Q: What does r²SCAN give for orthorhombic lanthanum copper oxide (La2Cu2O5) in Pbam, #55?
A: The volume of the conventional unit cell (18 atoms) is 222.4 Å³.

Task: estimate the GGA-PBEsol result for copper.
Answer: volume of the conventional unit cell 45.74 Å³ and number of atoms in the cell 4

Task: estimate the GFN1-xTB (tight binding) result for cubic gallium mononitride.
Answer: volume of the conventional unit cell 103.3 Å³, number of atoms in the cell 8 and volume per atom 12.91 Å³

Q: What does r²SCAN give for hexagonal Mo-Ru compound MoRu3 in P-6m2, #187?
A: The volume of the conventional unit cell is 56.06 Å³ and the number of formula units Z is 1.

Q: What does GGA-PBE give for double perovskite caesium sodium bismuth chloride?
A: The volume of the conventional unit cell (40 atoms) is 1352 Å³ and the volume per atom is 33.79 Å³.

Q: What does r²SCAN give for Sn3SeTe2 in P-3m1?
A: The volume of the conventional unit cell (Z = 1) is 183.3 Å³ and the volume per atom is 30.55 Å³.

Task: estimate the SevenNet-0 (machine-learned potential) result for monoclinic Ge1 Mg8 O16 Si3 in Pm, #6.
Answer: volume of the conventional unit cell 304.0 Å³ and number of formula units Z 1

Task: estimate the MACE-MPA-0 (machine-learned potential) result for RuAl in P213.
Answer: volume of the conventional unit cell 111.5 Å³, number of formula units Z 4 and volume per atom 13.94 Å³

Task: estimate the GGA-PBEsol result for tetragonal diplatinum silicide.
Answer: volume of the conventional unit cell (Z = 2) 91.74 Å³

Task: estimate the GGA-PBEsol result for rhombohedral scandium niobium phosphide (ScNbP2) in R-3m, #166.
Answer: volume of the conventional unit cell (hexagonal axes, 12 atoms) 200.2 Å³

Q: What does r²SCAN give for ZnBeSi2N4 in Pna21?
A: The volume of the conventional unit cell is 297.0 Å³ and the number of atoms in the cell is 32.

Task: estimate the GGA-PBEsol result for 211 MAX phase vanadium aluminium carbide.
Answer: volume of the conventional unit cell (Z = 2) 94.16 Å³ and volume per atom 11.77 Å³

Q: What does PET-OMat-S (machine-learned potential) give for Y2CuAu in Fm-3m?
A: The volume of the conventional unit cell is 356.0 Å³ and the number of atoms in the cell is 16.

Q: What does PET-MAD-S 1.6 (machine-learned potential) give for monoclinic tantalum tungsten molybdenum phosphide (TaWMoP3) in Cm, #8?
A: The volume of the conventional unit cell (12 atoms) is 178.6 Å³.

Q: What does r2SCAN+U give for monoclinic barium europium nickel oxide (Ba15EuNi16O32) in Pm, #6?
A: The volume of the conventional unit cell (64 atoms) is 999.7 Å³.

Q: What does GGA-PBEsol give for monoclinic lanthanum chromium molybdenum oxide (La2CrMoO8) in C2, #5?
A: The volume of the conventional unit cell (Z = 2) is 318.2 Å³.